First-principles data

compound  symmetry  case  method  remark  result
tetragonal AgAlSiSe4  I-4  vanadium dopant on an aluminum site  r2SCAN+rVV10 with HSE06 band edges  -  photoluminescence linewidth at 300 K for recombination of a valence-band hole with the defect in charge state -1 0.33 eV
orthorhombic Ca2ZrO4  Pbam  oxygen self-interstitial (O_{i})  r2SCAN with HSE06 band edges  further charges may be stable  PL FWHM (300 K, electron capture, initial charge -1) 0.78 eV
monoclinic Ca4LaO(BO3)3  Cm  nitrogen dopant on an oxygen site (N_{O}), site 4b, x/a = 0.32, y/b = 0.27, z/c = 0.95  r2SCAN with HSE06 band edges  -  PL FWHM (300 K, electron capture, initial charge 0) 0.79 eV
orthorhombic P4ON6  Pnnm  chlorine dopant on an oxygen site (Cl_{O})  r2SCAN with HSE06 band edges  -  PL FWHM (300 K, electron capture, initial charge 0) 0.85 eV
pyrochlore La2Hf2O7  -  lanthanum self-interstitial (La_{i})  r2SCAN with HSE06 band edges  further charges may be stable  photoluminescence linewidth at 300 K for recombination of a valence-band hole with the defect in charge state +2 0.54 eV
orthorhombic Sr3P4  Fdd2  germanium dopant on a phosphorus site (Ge_{P}), site 16b, x/a = 0.08, y/b = 0.5, z/c = 1.0  r2SCAN+rVV10 with HSE06 band edges  -  photoluminescence linewidth at 300 K for recombination of a valence-band hole with the defect in charge state -1 0.28 eV
monoclinic SrMgP3O2N5  P21/c  nitrogen vacancy (V_{N}), reduced coordinates (0.32, 0.02, 0.7), position 4e  r2SCAN with HSE06 band edges  further charges may be stable  photoluminescence linewidth at 300 K for recombination of a valence-band hole with the defect in charge state 0 0.78 eV
cubic ZnBe3Te4  P-43m  tellurium on the zinc site (Te_{Zn})  r2SCAN with HSE06 band edges  -  photoluminescence linewidth at 300 K for recombination of a valence-band hole with the defect in charge state -1 0.48 eV
cubic Na3SbO3  I-43m  antimony on the sodium site (Sb_{Na})  r2SCAN with HSE06 band edges  -  photoluminescence linewidth at 300 K for recombination of a valence-band hole with the defect in charge state 0 0.58 eV
Ca3HfZr2N6  C2/m  N vacancy, site 4i at 0.17 0 0.06  r2SCAN with HSE06 band edges  further charges may be stable  PL FWHM (300 K, electron capture, initial charge +3) 0.43 eV
InAl7N8  Cm  N on Al's site, site 4b at 0.34 0.25 0.18  r2SCAN with HSE06 band edges  further charges may be stable  photoluminescence linewidth at 300 K for recombination of a valence-band hole with the defect in charge state -1 0.62 eV
alpha-quartz-type BAsO4  -  silicon dopant on an arsenic site (Si_{As})  r2SCAN with HSE06 band edges  further charges may be stable  PL FWHM (300 K, electron capture, initial charge 0) 0.90 eV